Simulation summary

When Ni2Rh7 [P-31m] is calculated with HSE06 (remark: other calculations of this phase find no net moment), the net magnetic moment per formula unit is 4.55 μB.
We ran r2SCAN+U on LiBiCoF6 [P-31c] and found that its net magnetic moment per formula unit is 0.00 μB.
When MnAuNiIn [F-43m] is calculated with PBEsol (remark: another spin order may be lower), the net magnetic moment per formula unit is 4.07 μB.
We ran r2SCAN on Sc4Ag3NaS8 [C2] and found that its net magnetic moment per formula unit is 0.00 μB.
When lithium cobalt vanadium oxide [Imma] is calculated with r2SCAN+U, the net magnetic moment per formula unit is 0.00 μB.
We ran r2SCAN on BaSiN2 [Cmce] and found that its net magnetic moment per formula unit is 0.00 μB.
We ran r2SCAN on NpLi2NaS4 [I-4m2] and found that its net magnetic moment per formula unit is 0.00 μB.
We ran r2SCAN+U on NaCoInF6 [P-31c] and found that its net magnetic moment per formula unit is 3.00 μB.